Within SevenNet-l3i5 (machine-learned potential), CsAgPbF6 in P312 is found to have a unit-cell volume of 213.8 Å³, a number of formula units Z of 1 and a volume per atom of 23.75 Å³.
Within PET-OMat-S (machine-learned potential), ZrTiN2 in R-3m is found to have a unit cell volume (hexagonal axes) of 130.8 Å³ and a number of atoms in the cell of 12.
Within r²SCAN, LiMgAlH6 in P-31c is found to have a unit cell volume (Z = 2) of 156.6 Å³ and a volume per atom of 8.700 Å³.
YPd3P in I4mm was studied in HSEsol+SOC, where its unit cell volume equals 167.6 Å³, its number of atoms in the cell equals 10 and its volume per atom equals 16.76 Å³.
LiNiInF6 in P-31c was studied in PBE+U, where its conventional cell volume equals 213.1 Å³ and its number of atoms in the cell equals 18.
Within GGA-PBE, zinc germanium nitride (ZnGeN2) in R-3m is found to have a unit cell volume (hexagonal axes, Z = 3) of 119.9 Å³.
Within r²SCAN, CsPd4As2 in R-3m is found to have a unit-cell volume (hexagonal axes, 21 atoms) of 459.5 Å³.
niobium trialuminide (NbAl3) in P4/mmm was studied in OFR2, where its cell volume V equals 65.15 Å³ and its number of formula units Z equals 1.
Within r²SCAN+rVV10, Cs2WO(O2)F4 in P-1 is found to have a volume of the conventional unit cell of 349.4 Å³, a number of atoms in the cell of 20 and a volume per atom of 17.47 Å³.
FrKCl2 in R-3m was studied in GGA-PBEsol, where its cell volume V (hexagonal axes) equals 438.3 Å³ and its number of formula units Z equals 3.
Pd2BiTe in P-6m2 was studied in r²SCAN+D3(BJ)-ATM+SOC, where its volume of the unit cell (4 atoms) equals 87.81 Å³ and its volume per atom equals 21.95 Å³.
Within r²SCAN, Sc3InYN5 in Imm2 is found to have a conventional cell volume (20 atoms) of 246.1 Å³.
Within r²SCAN, HfMo3O8 in P3m1 is found to have a cell volume V (12 atoms) of 137.5 Å³.
Ba2PtH6 in Cmce was studied in r²SCAN, where its cell volume equals 520.6 Å³, its number of atoms in the cell equals 36 and its volume per atom equals 14.46 Å³.
Within GFN1-xTB (tight binding), In4GaScN6 in Pmm2 is found to have a unit cell volume of 159.5 Å³, a number of formula units Z of 1 and a volume per atom of 13.29 Å³.
Within r²SCAN, Cr2ReSi6 in I4/mmm is found to have a cell volume of 217.8 Å³ and a number of formula units Z of 2.
Sn5C4Ge in P3m1 was studied in LDA, where its conventional cell volume equals 176.5 Å³ and its number of formula units Z equals 1.
Within r²SCAN, Ba3Ag8Zn3 in Immm is found to have a cell volume V (28 atoms) of 665.6 Å³.
LuNiAl2 in Cmcm was studied in GGA-PBEsol, where its volume of the conventional unit cell (Z = 4) equals 264.6 Å³.
Cs11Tl6Cl29 in C2/m was studied in r²SCAN+rVV10, where its volume of the conventional unit cell equals 2882 Å³ and its number of formula units Z equals 2.
1T-titanium diselenide in P-3m1 was studied in vdW-DF3-opt2, where its cell volume equals 63.75 Å³ and its number of atoms in the cell equals 3.
BaSrZr2O6 in I-42m was studied in MACE-MPA-0+D3(BJ) (machine-learned potential), where its conventional cell volume equals 292.9 Å³ and its number of formula units Z equals 2.
PtPdNi2Ge4 in Pm was studied in GGA-PBEsol, where its unit cell volume (Z = 1) equals 116.4 Å³.
CsCu4Au6 in P4/mmm was studied in GGA-PBE, where its unit cell volume (Z = 1) equals 219.4 Å³ and its volume per atom equals 19.95 Å³.
Sc2W2C3 in C2/m was studied in GGA-PBEsol, where its cell volume V (14 atoms) equals 176.6 Å³.
2H-tungsten disulphide was studied in r²SCAN+rVV10, where its unit cell volume equals 108.7 Å³ and its number of formula units Z equals 2.
Within r²SCAN, Sr3Mo2Al3 in Pmm2 is found to have a volume of the unit cell of 1937 Å³ and a number of atoms in the cell of 64.
Within r²SCAN+U, Mg2MnNbO6 in P1 is found to have a unit cell volume (10 atoms) of 106.1 Å³ and a volume per atom of 10.61 Å³.
KTlI2 in R3m was studied in LDA, where its unit cell volume (hexagonal axes, 12 atoms) equals 481.2 Å³.
Within GGA-PBEsol, LiAsCl6 in R-3 is found to have a unit-cell volume (hexagonal axes, Z = 3) of 530.9 Å³.
Ce5Ir4 in Pnma was studied in r²SCAN, where its cell volume V (36 atoms) equals 829.8 Å³.
NaAgSe in P4/nmm was studied in LDA, where its unit-cell volume (6 atoms) equals 121.0 Å³.